Simulation summary

compound; space group; theory; remark; result
LaAuS2; P21/m; r2SCAN+rVV10 shifted to the HSE06 gap; -; "static refractive index n(0) 2.52; clamped-ion dielectric permittivity ε(∞) 6.34; n at 589 nm 2.76; zero-frequency electronic birefringence Δn(0) 0.302; birefringence Δn at 589 nm 0.451; direct absorption onset at α = 1 μm⁻¹ 2.43 eV"
Cu2ZnSiSe3S; Cm; r2SCANh; -; ε(0) 9
ScNiRuIn; F-43m; r2SCAN; -; "free-carrier plasma frequency 3.06 eV; RMS Fermi velocity 4.26 ×10⁵ m/s; product of resistivity and mean free path 25.2 ×10⁻¹⁶ Ω m²"
Ca2Cu2Ag; C2/c; r2SCAN; -; "modulus of the copper nuclear quadrupole coupling e²Qq/h 27.1 MHz; highest-frequency Cu NQR line 14.2 MHz; Ag-site Vzz -4.42 ×10²¹ V/m²; silver electric field gradient (EFG) asymmetry parameter 0.61"
Sr2MnPt4Si3; P-4m2; r2SCAN; -; "⟨V_Bader⟩(Sr) 16.8 Å^3; ⟨V_Bader⟩(Mn) 12.5 Å^3; ⟨V_Bader⟩(Pt) 24.8 Å^3; ⟨V_Bader⟩(Si) 13.8 Å^3"
Cs2TlGaF6; Fm-3m; r2SCAN; -; splitting of the top two valence bands 1.58 eV
AgBiO3; C2/m; r2SCAN; -; "Ag-site Vzz 5.75 ×10²¹ V/m²; silver electric field gradient (EFG) asymmetry parameter 0.80; Bi-site Vzz 13.0 ×10²¹ V/m²; bismuth electric field gradient (EFG) asymmetry parameter 0.49; modulus of the bismuth nuclear quadrupole coupling e²Qq/h 133 MHz; highest-frequency Bi NQR line 21.7 MHz"
Ca4Hf4O11; Pm; r2SCAN; signs depend on the cell's orientation; "d11 -4.4 pC/N; d12 1.7 pC/N; d13 0.2 pC/N; d15 0.5 pC/N; d24 -4.1 pC/N; d26 -1.2 pC/N"